Calculated properties

Task: estimate the MACE-MPA-0 (machine-learned potential) result for monoclinic C₃Hf₂Ti₂ (space group C2/m).
Answer: unit cell volume 182.3 Å³ and number of formula units Z 2

Task: estimate the DFT (PBEsol) result for B2 AlIr (space group Pm3̄m).
Answer: unit cell volume (Z = 1) 26.75 Å³ and volume per atom 13.38 Å³

Task: estimate the DFT (r2SCAN) result for orthorhombic Co₆Zn₆Zr (space group Immm).
Answer: unit cell volume (Z = 2) 341.1 Å³

Task: estimate the DFT (PBEsol) result for orthorhombic F₂Fe (space group Pbcn) (remark: not the ground state).
Answer: unit cell volume 138.2 Å³ and number of formula units Z 4

Task: estimate the DFT (r2SCAN) result for hexagonal NiPPa₂Te (space group P6₃/mmc).
Answer: unit cell volume 213.4 Å³ and number of formula units Z 2

Task: estimate the DFT-LDA result for SnZn2Se3 (space group Immm).
Answer: unit cell volume 249.7 Å³ and number of atoms in the cell 12

Task: estimate the DFT (PBEsol) result for IrSnTe4 (space group C2/m).
Answer: unit cell volume 325.6 Å³ and number of atoms in the cell 12

Q: What does MACE-MPA-0 (machine-learned potential) give for tetragonal CrTa₇ (space group I4/mmm)?
A: The unit cell volume is 277.3 Å³ and the number of atoms in the cell is 16.

Task: estimate the PET-OMat-S (machine-learned potential) result for rhombohedral AlAs₂B (space group R3m).
Answer: unit cell volume (hexagonal axes) 224.7 Å³, number of formula units Z 3 and volume per atom 18.73 Å³

Q: What does PET-OMat-S (machine-learned potential) give for ScCd3C (space group Pm-3m)?
A: The unit cell volume is 101.8 Å³, the number of atoms in the cell is 5 and the volume per atom is 20.36 Å³.

Q: What does DFT (PBEsol) give for BaZrPbO5 (space group C2/c)?
A: The unit cell volume is 528.4 Å³, the number of atoms in the cell is 32 and the volume per atom is 16.51 Å³.

Q: What does DFT-LDA give for monoclinic BrI₃Sn (space group P2₁)?
A: The unit cell volume is 409.9 Å³ and the number of atoms in the cell is 10.

Q: What does DFT (PBEsol) give for cubic AlF₆Mo (space group Fm3̄m)?
A: The unit cell volume is 456.4 Å³ and the number of atoms in the cell is 32.

Q: What does SevenNet-l3i5 (machine-learned potential) give for orthorhombic AgCu₅ (space group Cmmm)?
A: The unit cell volume (12 atoms) is 154.6 Å³.

Task: estimate the DFT (r2SCAN) result for orthorhombic NiOZr₃ (space group Cmcm).
Answer: unit cell volume 320.8 Å³, number of formula units Z 4 and volume per atom 16.04 Å³

Task: estimate the r2SCAN+rVV10 result for rhombohedral Cl₈HgMg₃ (space group R3̄m).
Answer: unit cell volume (hexagonal axes) 832.0 Å³, number of formula units Z 3 and volume per atom 23.11 Å³

Task: estimate the DFT (PBEsol) result for hexagonal Ca₇La (space group P6̄m2).
Answer: unit cell volume (8 atoms) 317.9 Å³

Q: What does DFT (PBE) give for tetragonal Mn₂PTi (space group I4₁/amd)?
A: The unit cell volume (Z = 8) is 394.6 Å³.

Task: estimate the hybrid DFT (HSE06) result for Pt2TeSe (space group P42212).
Answer: unit cell volume 1052 Å³ and number of formula units Z 12

Q: What does DFT (PBE) give for monoclinic Co₂GeNi₂Si₃ (space group Pm)?
A: The unit cell volume is 98.77 Å³, the number of formula units Z is 1 and the volume per atom is 12.35 Å³.

Task: estimate the DFT (PBEsol) result for cubic AlTiV₂ (space group F4̄3m).
Answer: unit cell volume 228.3 Å³ and number of atoms in the cell 16

Task: estimate the MACE-MPA-0 (machine-learned potential) result for Hf3RhFe2Al3 (space group P-62m).
Answer: unit cell volume (9 atoms) 144.0 Å³

Task: estimate the r2SCAN+U result for rhombohedral Ca₃FeO₆Sn (space group R3̄c).
Answer: unit cell volume (hexagonal axes) 846.1 Å³ and number of atoms in the cell 66

Task: estimate the DFT-LDA result for tetragonal O₅SnW (space group I4mm).
Answer: unit cell volume 259.1 Å³ and number of formula units Z 2